Computed values

crystal	space group	system	method	remark	result
Sn3Pt2Y3	P-62m	-	r²SCAN	-	hyperbolic bandwidth 0.00 eV; interband ε_2 averaged over 800–2500 nm 44
HfCa2O4	Pbam	(100) facet, 5.7 Å thick film	mTASK	-	surface electron affinity 0.7 eV
SbTeI	C2/m	-	r²SCAN with spin–orbit coupling	The undoped crystal's own electrons and holes change the coefficient by 10 μV/K or more up to 10¹⁹ per cm³ at 900 K, and the second set's often at heavier doping and lower temperature too. Those values hang on the gap, and on giving electrons and holes the same relaxation time. r2SCAN usually makes a gap too narrow. HSE06 gives these bands a gap of 1.04 eV	σ/τ at zero doping and T = 600 K 0.0027 ×10¹⁸ per Ω m s; σ/τ at zero doping and T = 900 K 0.065 ×10¹⁸ per Ω m s
ReNCl4	I4	-	r²SCAN+rVV10	-	Re-projected ⟨ω_ph⟩ 160 cm^-1; N-projected ⟨ω_ph⟩ 582 cm^-1; Cl-projected ⟨ω_ph⟩ 196 cm^-1
pyrochlore Sn2Bi2O7	-	-	r²SCAN	-	K_0 176 GPa
AgCuTi	P4/nmm	-	r²SCAN	-	Ti-3d N(E_F) per eV per Ti atom 0.38; Cu-3d N(E_F) per eV per Cu atom 0.038; Ag-4d N(E_F) per eV per Ag atom 0.033
V24Sc6C25	C2/m	-	r²SCAN	-	shear modulus of elasticity 164 GPa; Young's modulus 392 GPa
zinc blende GaSb	-	interstitial Cu atom (Cu(i)), in the growth regime where the defect forms most readily	r²SCAN+rVV10 with HSE06 band edges	-	formation energy E_f of the defect with charge 0 for a Fermi level at the top of the valence band 1.97 eV
AuCs2Br	P4/mmm	-	r²SCAN+rVV10	-	E_f -1.2 eV atom⁻¹
V-phase AlSc2Si2	-	(100) facet, 19.6 Å thick film	r²SCAN+rVV10	-	E_vac − E_F 3.6 eV
MnCr2	Cmcm	+0.8% biaxial strain parallel to (010)	HSE	-	calculated electronic band gap 0.0 eV
ordered WSe0.5S1.5	Pm	-	r²SCAN with spin–orbit coupling	The undoped crystal's own electrons and holes change the coefficient by 10 μV/K or more up to 10¹⁸ per cm³ at 900 K, and the second set's often at heavier doping and lower temperature too. Those values hang on the gap, and on giving electrons and holes the same relaxation time. r2SCAN usually makes a gap too narrow. HSE06 gives these bands a gap of 1.39 eV	undoped electrical conductivity over relaxation time along the best-conducting direction at 600 K 0.00029 ×10¹⁸ per Ω m s; undoped electrical conductivity over relaxation time along the best-conducting direction at 900 K 0.016 ×10¹⁸ per Ω m s; second-largest principal value of intrinsic σ/τ at 600 K 0.00029 ×10¹⁸ per Ω m s; second-largest principal value of intrinsic σ/τ at 900 K 0.016 ×10¹⁸ per Ω m s; undoped electrical conductivity over relaxation time along the third principal axis at 600 K 0.00024 ×10¹⁸ per Ω m s; undoped electrical conductivity over relaxation time along the third principal axis at 900 K 0.012 ×10¹⁸ per Ω m s